Computed values

crystal  symmetry  functional  result
TaTiCo₆  P-6m2  PET-OMat-S (machine-learned potential)  unit cell volume 94.07 Å³; number of formula units Z 1
Cu₂InSb  Pmc2₁  DFT-PBEsol  cell volume (Z = 2) 142.4 Å³
AlHfVO₆  P2₁/c  DFT-r2SCAN  volume of the conventional unit cell 473.4 Å³; number of atoms in the cell 36
ThCoAl  P-62m  DFT-PBE  volume of the conventional unit cell (Z = 3) 171.2 Å³; volume per atom 19.02 Å³
CsK₂Mn₂O₄  Fddd  PBE+U  cell volume V 1321 Å³; number of formula units Z 8
TeSe₂  P-3m1  vdW-DF-cx  volume of the unit cell 78.78 Å³; number of atoms in the cell 3
CoF₄  P2₁/c  r2SCAN+U  unit-cell volume 122.8 Å³; number of atoms in the cell 10
Re₂NiP  I-4  DFT-r2SCAN  conventional cell volume (32 atoms) 407.7 Å³; volume per atom 12.74 Å³
BaHgO₂  P6₃/mmc  DFT-r2SCAN  volume of the conventional unit cell (8 atoms) 184.6 Å³; volume per atom 23.07 Å³
CaNiPt₄  P-6m2  DFT-r2SCAN  unit cell volume 104.3 Å³; number of atoms in the cell 6; volume per atom 17.38 Å³
Li2Zn2Ga3P5  I-4m2  r2SCAN+rVV10  unit cell volume 424.6 Å³; number of formula units Z 2
Ti₄NbN₅  R-3m  PET-MAD-S 1.6 (machine-learned potential)  cell volume (hexagonal axes, 30 atoms) 293.2 Å³; volume per atom 9.773 Å³